DFT results

r2SCAN+rVV10 gives RbGdAgTe$_3$ [Cmcm] a resistivity times mean free path along worst axis of 245 ×10⁻¹⁶ Ω m² and a spin polarisation of current of 23 %.
r2SCAN gives LaMgPdAg [R3m] a resistivity times mean free path along worst axis of 28.8 ×10⁻¹⁶ Ω m².
r2SCAN predicts that Ca$_3$AgGa [Cmcm] has a resistivity times mean free path along worst axis of 23.1 ×10⁻¹⁶ Ω m².
r2SCAN gives CrNi$_3$P$_4$ [Pm] a resistivity times mean free path along worst axis of 36.4 ×10⁻¹⁶ Ω m².
r2SCAN predicts that Sr$_2$Zn$_5$Al [Cmcm] has a resistivity times mean free path along worst axis of 29.0 ×10⁻¹⁶ Ω m².
r2SCAN gives Mg$_2$AgAu$_2$ [C2/m] a resistivity times mean free path along worst axis of 12.4 ×10⁻¹⁶ Ω m².
r2SCAN gives Ba$_2$Sr$_3$Ag$_2$ [C2/m] a resistivity times mean free path along worst axis of 44.0 ×10⁻¹⁶ Ω m² and a spin polarisation of current of -15 %.
r2SCAN predicts that Ni$_3$Pd$_2$Se$_8$ [C2/m] has a resistivity times mean free path along worst axis of 33.8 ×10⁻¹⁶ Ω m².
r2SCAN predicts that MgRhAs [P$\bar{6}$2m] has a resistivity times mean free path along worst axis of 87.1 ×10⁻¹⁶ Ω m².
r2SCAN predicts that Ca$_2$ZnAl$_7$ [P$\bar{4}$m2] has a resistivity times mean free path along worst axis of 73.4 ×10⁻¹⁶ Ω m².
r2SCAN+rVV10 predicts that La$_7$GaBi$_2$N$_2$ [I4/mmm] has a resistivity times mean free path along worst axis of 66.9 ×10⁻¹⁶ Ω m².
r2SCAN+U gives ZnNi$_4$O$_6$ [Cmcm] a resistivity times mean free path along worst axis of 97.0 ×10⁻¹⁶ Ω m² and a spin polarisation of current of 100 %.
r2SCAN gives Ca$_5$MgZn [P4/mmm] a resistivity times mean free path along worst axis of 38.9 ×10⁻¹⁶ Ω m² and a spin polarisation of current of -20 %.
r2SCAN predicts that YIrH$_5$ [Immm] has a resistivity times mean free path along worst axis of 766 ×10⁻¹⁶ Ω m².
r2SCAN predicts that Sc$_4$Rh$_2$Cu [R$\bar{3}$m] has a resistivity times mean free path along worst axis of 14.8 ×10⁻¹⁶ Ω m².
r2SCAN predicts that SrCu$_2$Ge$_2$ [I4/mmm] has a resistivity times mean free path along worst axis of 14.7 ×10⁻¹⁶ Ω m².
r2SCAN gives TaNi$_2$Cu [I4/mmm] a resistivity times mean free path along worst axis of 24.8 ×10⁻¹⁶ Ω m².
r2SCAN predicts that LaAu$_2$Al$_3$ [P6/mmm] has a resistivity times mean free path along worst axis of 18.2 ×10⁻¹⁶ Ω m².
r2SCAN predicts that BaNi$_{10}$P$_6$ [Cmce] has a resistivity times mean free path along worst axis of 34.9 ×10⁻¹⁶ Ω m².
r2SCAN predicts that Co3Al4 [R-3m] has a resistivity times mean free path along worst axis of 19.7 ×10⁻¹⁶ Ω m² and a spin polarisation of current of 81 %.
r2SCAN gives Ta$_2$Ir$_2$Au [P4/mbm] a resistivity times mean free path along worst axis of 16.7 ×10⁻¹⁶ Ω m².
r2SCAN predicts that La$_2$Pd$_5$Zn$_5$ [Pmmm] has a resistivity times mean free path along worst axis of 20.6 ×10⁻¹⁶ Ω m².
r2SCAN+rVV10 gives Ca$_2$YHfSb$_4$ [P2/m] a resistivity times mean free path along worst axis of 63.8 ×10⁻¹⁶ Ω m².
r2SCAN predicts that LaY$_2$Mg$_3$Rh$_2$Pt [Amm2] has a resistivity times mean free path along worst axis of 31.8 ×10⁻¹⁶ Ω m².